Computed values

According to r2SCAN+rVV10, RbIBr3 [No. 59] has an abs. cross section per particle volume (small sphere in water, 400–700 nm) of 33 μm²/μm³ and an abs. cross section per particle volume (small sphere in water, 700–1350 nm) of 1.4 μm²/μm³.
According to r2SCAN, KCuHgF6 [P312] has a Cu quadrupolar coupling magnitude of 1.45 MHz, a frequency of the uppermost Cu NQR line of 0.725 MHz, a fluorine electric field gradient (V_zz) of 11.0 ×10²¹ V/m² and an asymmetry parameter of the electric field gradient at F of 0.80.
According to r2SCAN, Sc3RuB7 [Cmcm] has a DOS at E_F of 0.28 per eV per atom.
At the r2SCAN level, La5MgIn6 [Immm] shows a magnesium electric field gradient (V_zz) of 0.51 ×10²¹ V/m², an asymmetry parameter of the electric field gradient at Mg of 0.34, a Mg quadrupolar coupling magnitude of 2.47 MHz and a frequency of the uppermost Mg NQR line of 0.725 MHz.
According to PET-MAD-S 1.6 (machine-learned potential), the (010) surface of Ca2MgWN4 [Pmn21] (12.8 Å film) has a surface energy γ of 0.98 J m-2.
At the PBEsol level, the (110) surface of NiV [No. 123] (7.0 Å thin film) shows a surface energy γ of 3.01 J m-2.
At the r2SCAN+rVV10 level, NpPb2AgS5 [No. 36] shows a magnitude of the spin contribution to the neptunium magnetic moment in the presence of SOC of 2.21 μB and a spin contribution to the total magnetic moment with SOC of 1.88 μB per formula unit.
At the r2SCAN level, CuMg6Li2 [No. 164] shows a bulk modulus B_0 of 40 GPa.
At the HSE06 level, LiYSSe [No. 35] (remark: without LO-TO splitting) shows a top zone-centre optical mode of 367 cm⁻¹.
According to r2SCAN, Sc5Si4 [No. 64] has a bulk modulus B_0 of 92 GPa.
According to r2SCAN, Zn3IrTi4 [No. 123] has a ρλ product along the least favorable axis of 55.5 ×10⁻¹⁶ Ω m².
According to r2SCAN, CoScSi3 [No. 107] has a real permittivity ε′ at 633 nm of -0.46 and an imaginary part of the dielectric function at 633 nm of 30.
According to r2SCAN and r2SCAN+rVV10, CaSr2S3 [No. 164] has an ε_s of 10.4.
According to r2SCAN+rVV10, CsMnSb [P4/nmm] has a cesium electric field gradient (V_zz) of -0.56 ×10²¹ V/m², an asymmetry parameter of the electric field gradient at Cs of 0.00, a Cs quadrupolar coupling magnitude of 0.046 MHz, a frequency of the uppermost Cs NQR line of 0.010 MHz, a manganese electric field gradient (V_zz) of 1.81 ×10²¹ V/m² and an asymmetry parameter of the electric field gradient at Mn of 0.00.
At the r2SCAN level, the (Si_Al–V_As) defect complex in zinc-blende AlAs (remark: Si_Al–v_As can rearrange into a lower defect) shows a metastable (+2/+1) thermodynamic transition level above the valence band edge of 0.68 eV and a metastable (+1/0) thermodynamic transition level above the valence band edge of 0.72 eV.
At the r2SCAN+rVV10 level, PdTaSe5 [No. 63] shows a bare Drude plasma energy of 3.36 eV, a lowest bare plasma energy over all polarisations of 0.54 eV, a lowest volume plasmon energy E_p of 6.52 eV, a solar absorptance α_s (opaque) of 51 %, a luminous transmittance T_lum for a 10 nm thin film of 37 % and a hyperbolic bandwidth of 0.44 eV.